Simulation summary

When the (101) surface of LiPd$_3$H$_4$ (I4/mmm, #139) is calculated with DFT (r2SCAN), the surface energy is 0.84 J/m2.
We ran DFT (r2SCAN) on the (001) surface of Tl$_2$Au$_4$S$_3$ (Pmmn, #59) and found that its surface energy is 0.33 J/m2.
We ran r²SCAN+U on the (010) surface of BaNi2F6 (Pnma) and found that its surface energy is 0.64 J/m2.
We ran r²SCAN+U on the (10-1) surface of NiVO3 (P-1) (ending in O over 2 O) and found that its surface energy is 0.99 J/m2.
When the (110) surface of AlNbReO6 (Cmmm) is calculated with DFT (r2SCAN) (remark: may be polar), the surface energy is 1.59 J/m2.
When the (11-20) surface of CaAcIn (P63/mmc) is calculated with DFT (PBEsol), the surface energy is 0.82 J/m2.
When the (010) surface of TiIr (Cmcm) (12.2 Å film) is calculated with DFT (r2SCAN), the surface energy is 2.55 J/m2.
When the (001) surface of RhSb (Pnma, #62) (12.6 Å film) is calculated with HSEsol (remark: doubtful: it includes the strain energy of another functional's geometry), the surface energy is 1.26 J/m2.